Computed values

Within r²SCAN+rVV10 with HSE06 band edges, Br at the Se position (Br_Se) in monoclinic In6Se7 in P21/m, monoclinic (2e (0.83, 0.25, 0.97), under optimal growth conditions for forming this defect) (remark: further charges may be stable) is found to have a formation energy (EF = Eg/2) of 0.21 eV. Within r2SCAN, Cu2Mg7O9 in P-1 is found to have a Cu 3d PDOS per atom integrated over occupied states of 9.3, an occupied Cu 3d band center relative to the valence band maximum of -2.34 eV, an O 2p PDOS per atom integrated over occupied states of 5.4 and an occupied O 2p band center relative to the valence band maximum of -3.40 eV.